HSE06 gives interstitial Si (Siᵢ) in Ca₆K₂O₁₅Si₄ (P2/c, monoclinic) a (+4/+2) transition level above the valence band of 2.35 eV, a (+4/+2) transition level below the conduction band of 4.31 eV, a (+2/0) transition level above the valence band of 4.41 eV, a (+2/0) transition level below the conduction band of 2.25 eV, a (0/−2) transition level above the valence band of 4.70 eV and a (0/−2) transition level below the conduction band of 1.96 eV. HSE06 predicts that AgAlZr (112̄0) (P6₃/mmc, hexagonal) (4.5 Å film) has a calculated energy band gap of 0.00 eV. r2SCAN gives AgBaGa₂Si (Imm2, orthorhombic) an elastic shear modulus of 35.4 GPa, a Young's modulus of 88.9 GPa, a Poisson's ratio σ of 0.26, a ρ_calc of 6.22 g/cm3, a bulk modulus −V(∂P/∂V) of 60.3 GPa and a universal anisotropy factor A_U of 0.34. r2SCAN gives Gd₄N₂S₃ (C2/m, monoclinic) a m_e* along b of 0.48 m₀, a m_e* (6° from [100]) of 2.1 m₀ and an electron effective mass at 6° from c* of 7.8 m₀.